Task: estimate the r2SCAN+rVV10 result for tetragonal PaOTe [P4/nmm].
Answer: electrons per atom (filled shells, Te 5s) 1.7, band centre from the Fermi level (filled shells, Te 5s) -11.44 eV, electrons per atom (filled shells, Te 5p) 4.2 and band centre from the Fermi level (filled shells, Te 5p) -2.99 eV

Q: What does DFT-r2SCAN give for monoclinic ZnGa6Sn2 [C2/m]?
A: The electrons per atom (filled shells, Sn 5s) is 1.3, the band centre from the Fermi level (filled shells, Sn 5s) is -7.15 eV, the electrons per atom (filled shells, Sn 5p) is 2.4 and the band centre from the Fermi level (filled shells, Sn 5p) is -3.46 eV.

Task: estimate the DFT-r2SCAN result for Sr2Pt3Al8 [P42/nmc].
Answer: electrons per atom (filled shells, Pt 5d) 9.0, band centre from the Fermi level (filled shells, Pt 5d) -4.34 eV, electrons per atom (filled shells, Al 3p) 2.4 and band centre from the Fermi level (filled shells, Al 3p) -3.59 eV

Q: What does r2SCAN+rVV10 give for Ce3OsI3 [P21/m]?
A: The electrons per atom (filled shells, Ce 5d) is 2.1, the band centre from the valence band top (filled shells, Ce 5d) is -2.68 eV, the electrons per atom (filled shells, Ce 4f) is 1.2, the band centre from the valence band top (filled shells, Ce 4f) is -0.45 eV, the electrons per atom (filled shells, Os 5d) is 7.0 and the band centre from the valence band top (filled shells, Os 5d) is -2.17 eV.